Computed values

1. AuIn4PdSr2 (Amm2): WC unit cell volume 393.4 Å³, number of atoms in the cell 16
2. Ca2Ni6P3 (P-62m): r²SCAN unit cell volume 153.9 Å³, number of atoms in the cell 11
3. GeSe4Sn3 (Imma): MACE-MPA-0 (machine-learned potential) unit cell volume 866.3 Å³, number of formula units Z 4, volume per atom 27.07 Å³
4. Al4Ca2PdPt5 (Cmmm): GGA-PBEsol unit cell volume 418.0 Å³, number of atoms in the cell 24
5. GaIn2O6Sc (R3): SevenNet-0 (machine-learned potential) unit cell volume (hexagonal axes) 364.1 Å³, number of atoms in the cell 30
6. HfRhSn (P-62m): r²SCAN unit cell volume 168.0 Å³, number of formula units Z 3, volume per atom 18.67 Å³
7. C6H11NO2 (Pna2_1): MACE-MPA-0+D3(BJ) (machine-learned potential) (remark: doubtful: it relaxed to a cell whose proportions differ from the given one's by over 8%) unit cell volume 700.3 Å³, number of atoms in the cell 80
8. 4H-ZnSe (P63mc): SevenNet-0 (machine-learned potential) unit cell volume 189.4 Å³, number of formula units Z 4
9. Be16Pd15Ru (Fm-3m): r²SCAN unit cell volume 1416 Å³, number of atoms in the cell 128
10. Cr3HfCN3 (P4/mmm): PET-OMat-S (machine-learned potential) unit cell volume (Z = 1) 79.49 Å³
11. MoNbSe3Te (P3m1): rev-vdW-DF2 unit cell volume (Z = 2) 268.3 Å³
12. GeN2Sn (I-42d): GGA-PBEsol unit cell volume 226.9 Å³, number of formula units Z 4, volume per atom 14.18 Å³